Computed values

Within DFT (r2SCAN), intermetallic Hf2Ni2Ga (P4/mbm, no. 127) is found to have a mean imaginary part of the interband dielectric function from 800 to 2500 nm of 35.